1. monoclinic Cs3PaPu2Se6 in C2/m: r2SCAN+rVV10 density of electronic states at εF 0.83 per eV per atom
2. wurtzite boron phosphide, B vacancy: r2SCAN with HSE06 band edges (remark: further charges may be stable) no-phonon line energy for electron trapping by the defect in charge state 0 0.89 eV, reorganisation energy λ for electron capture by a centre of charge 0 0.15 eV, mean phonon energy of the q → q − 1 electron-capture transition with q = 0 52 meV, Huang–Rhys factor (lower bound) for electron capture in the 0 charge state 2.8, classical nonradiative multiphonon (NMP) barrier for electron capture in charge state 0 0.93 eV, peak emission energy Eem for electron capture at charge 0 (if radiative) 0.74 eV
3. orthorhombic Ba2VN3 in Cmce, substitutional Si on the vanadium site, in the growth that favours it most: r2SCAN with HSE06 band edges (remark: further charges may be stable) energy of formation for net charge -1 with the electron chemical potential at the VBM 1.54 eV
4. monoclinic Pb2PtHfSn2O12 in P2/c, (10-3) surface plane: r²SCAN surface energy σ 1.34 J m-2
5. Sr3SbBr3 in I4132: r2SCAN+rVV10 net magnetic moment μ 0.00 μ_B/atom
6. monoclinic Ca3GeI2 in C2/m: r2SCAN+rVV10 calculated density 3.78 g/cm^3, energy relative to competing phases 20 meV/atom, crystal binding energy relative to isolated atoms 3.56 eV/atom
7. orthorhombic Ca4Ga3Ge in Pmm2, on the lattice of Sr4Ga3Ge: vdW-DF2 average DOS within approximately ±0.2 eV of the Fermi level 0.657 states/eV per atom
8. orthorhombic antimony selenide in Fdd2, p-type carriers: r2SCAN + SOC (remark: The undoped crystal's own electrons and holes change the coefficient by 10 μV/K or more up to 10¹⁸ per cm³ at 300 K, up to 10¹⁹ at 600 K and up to 10²⁰ at 900 K, and the second set's often at heavier doping and lower temperature too. Those values, of which some even have their sign reversed, hang on the gap, and on giving electrons and holes the same relaxation time. r2SCAN usually makes a gap too narrow. HSE06 gives these bands a gap of 0.39 eV) maximum power factor per unit relaxation time (PF/τ) for Seebeck magnitudes ≥ 100 μV/K at 300 K 9.1 ×10¹⁰ W/(m K² s)
9. rhombohedral SrLa in R-3m: r²SCAN electric field gradient asymmetry η at the strontium nucleus 0.00, electric field gradient asymmetry η at the lanthanum nucleus 0.00
10. Sc4Zr3O12 in P1: r²SCAN stiffness coefficient c11 272 GPa, stiffness coefficient c12 153 GPa, stiffness coefficient c13 156 GPa, stiffness coefficient c22 285 GPa, stiffness coefficient c23 141 GPa, stiffness coefficient c33 284 GPa
11. Sc2TiAl9 in P4/mmm: r²SCAN (remark: metallic, and in good metals electrons carry most of the heat) Pugh's ratio B/G 1.29, longitudinal wave velocity 8.01 km s⁻¹, S-wave velocity VS 4.95 km s⁻¹, mean acoustic wave velocity 5.46 km s⁻¹, ΘD 639 K, minimal lattice thermal conductivity (k_min) 1.5 W m-1 K-1
12. TiAs2O7 in C2/c: r²SCAN G-modulus 55.7 GPa, modulus of elasticity 139 GPa, Poisson ratio (ν) 0.25, calculated density 4.07 g/cm^3, incompressibility K 87.8 GPa, universal anisotropy factor AU 0.88
13. monoclinic Ni8PdPt3Ir4O32 in P2: r²SCAN G-modulus 95 GPa, modulus of elasticity 244 GPa
14. monoclinic La2Ir2Si2C in C2/m: r²SCAN interband part of Im ε(ω) at a photon energy of 0.5 eV 21, interband part of Im ε(ω) at a photon energy of 0.75 eV 17, interband part of Im ε(ω) at a photon energy of 1 eV 26, interband part of Im ε(ω) at a photon energy of 1.25 eV 22, interband part of Im ε(ω) at a photon energy of 1.5 eV 18, interband part of Im ε(ω) at a photon energy of 2 eV 16
15. LaCuAl3 in I4mm: r²SCAN bandwidth of hyperbolic dispersion 0.00 eV, average imaginary part of the interband relative permittivity (800–2500 nm) 37
16. monoclinic CoTeCl in C2/m: MS-B86bl hole eff. mass (directional harmonic avg.) 1.761 m0
17. triclinic AgAlSn in P-1: r²SCAN cell volume per atom 20.5 Å³/atom
18. trigonal CdThI6 in P-31m: r2SCAN+rVV10 ΔEf -1.10 eV/atom
19. cubic K2Pb2O3 in I213: HSE06 + SOC relaxation-time-normalized electrical conductivity of the undoped crystal at 900 K 5.9e-05 ×10¹⁸ per Ω m s
20. trigonal Gd2Pd6In in P-3m1: PET-OMat-S (machine-learned potential) cell volume per atom 19.5 Å³/atom
21. tetragonal Y3ZrIr4 in P4/mmm: r²SCAN Y 4d partial density of states at the Fermi level per eV per Y atom 0.19, Zr 4d partial density of states at the Fermi level per eV per Zr atom 0.45, Ir 5d partial density of states at the Fermi level per eV per Ir atom 0.41
22. C13H10N2O4 in P-1: HSE06 theoretical VBM–CBM gap 3.19 eV
23. cubic Nb3Fe3B in Fd-3m: r²SCAN cell volume per atom 14.0 Å³/atom
24. rhombohedral ordered Ga0.5Al0.5P in R-3m, +2% biaxial strain in the (0001) plane: LDA cell volume per atom 20.9 Å³/atom
25. tetragonal V3B2 in P4/mbm: r²SCAN net magnetic moment μ 0.00 μ_B/atom
26. rhombohedral SrCo(PO4)2 in R-3: r2SCAN+U valence-band separation Ev1 − Ev2 within the VBM spin channel 0.01 eV
27. SiGe (110) deposited on CaTa4O11 (11-20): r2SCAN+rVV10 ideal work of separation (W_sep) 1.16 J m-2, smallest cross-interface atomic separation 1.64 Å, potential step due to the interface dipole -0.60 eV
28. C6H10Cl4N2Pt in P21/c: r2SCAN+rVV10 electron band mass 27.00 m0
29. monoclinic ordered HgAs0.5P1.5 in P21: r2SCAN+rVV10 net magnetic moment μ 0.00 μ_B/atom
30. monoclinic Ba6TeSe3S2 in C2/m: r2SCAN + SOC intrinsic Seebeck coefficient along the direction of highest electrical conductivity at 900 K -227 μV/K, intrinsic S at T = 900 K along the principal axis with the second-largest σ -414 μV/K, zero-doping Seebeck coefficient at 900 K in the third most conductive principal direction -974 μV/K
31. tetragonal CaAgF4 in I4/mcm: r2SCAN and HSE06 ε(0) 6.9
32. monoclinic Y2Ag3SnTe6 in C2/m: r2SCAN+rVV10 mean atoms-in-molecules (AIM) basin volume for Ag 21.2 Å³, mean atoms-in-molecules (AIM) basin volume for Y 16.4 Å³, mean atoms-in-molecules (AIM) basin volume for Sn 23.6 Å³, mean atoms-in-molecules (AIM) basin volume for Te 37.1 Å³